Simulation summary

| Crystal | Symmetry | Theory | Remark | Result |
|---|---|---|---|---|
| CsHf12Sb6P6Te3 | P31m, trigonal | r²SCAN+rVV10 | - | calculated bandgap energy 0.00 eV |
| CaMg2Bi2 | P3m1 | DFT (r2SCAN) | - | formation enthalpy -0.48 eV atom⁻¹ |
| aluminum tin sulfide Al2SnS4 | Cccm, orthorhombic | DFT (r2SCAN) | has imaginary modes | high-frequency relative permittivity 6.68; n 2.59; birefringence 0.228; sub-gap reflectivity R 0.196; electronic polarizability 24.8 Å³ per formula unit; wavenumber of the highest-lying longitudinal polar phonon 512 1/cm |
| InRhF6 | C2/m | r²SCAN+rVV10 shifted to the HSE06 gap | - | optical absorption edge at 1 μm⁻¹ (direct transitions only) 4.18 eV; calculated offset of the absorption onset above the band gap 0.17 eV; optical absorption edge at 10 μm⁻¹ (direct transitions only) 4.59 eV; direct optical absorption coefficient α at λ = 589 nm 0.00 per μm; ideal solar cell efficiency η (thickness L = 0.5 μm, direct absorption) 0.0 % |